Pd (111) in contact with Li2O (111) / r²SCAN+rVV10 with HSE06 band edges / ΦBn 5.05 eV
2L-ZrSiTe / r²SCAN+rVV10 (remark: this method failed a lab check: work of separation) / separation work 0.456 J/m²
tetragonal Sc2CoPt (P4/mmm) / r2SCAN / free-carrier plasma frequency 5.19 eV / Fermi-surface rms average of vF 7.02 ×10⁵ m/s / ρ·λ 13.1 ×10⁻¹⁶ Ω m² / lowest plasma frequency ωp 4.67 eV / largest principal value of ωp 6.09 eV / best-axis ρλ 10.1 ×10⁻¹⁶ Ω m²
cubic ordered Ga0.75Al0.25N (P-43m) / r2SCAN / average Bader volume of Ga 9.2 Å^3 / average Bader volume of Al 3.9 Å^3 / average Bader volume of N 14.4 Å^3
monoclinic La6IrPd2 (P2_1/c) / r2SCAN / formation energy -0.59 eV atom⁻¹
TiWC2 (R-3m) / r2SCAN / bulk resistivity times mean free path along the axis where the product is largest 13.5 ×10⁻¹⁶ Ω m²
rhombohedral ZrCl (R-3m) / r²SCAN+rVV10 / density of states at the Fermi level 0.23 per eV per atom
cubic Sr3Ir4Sn4 (I-43m) / r2SCAN / F_vib(50 K) 22 meV per atom / F_vib(100 K) 16 meV per atom / F_vib(200 K) -10 meV per atom / F_vib(298 K) -47 meV per atom / F_vib(600 K) -206 meV per atom / F_vib(1000 K) -476 meV per atom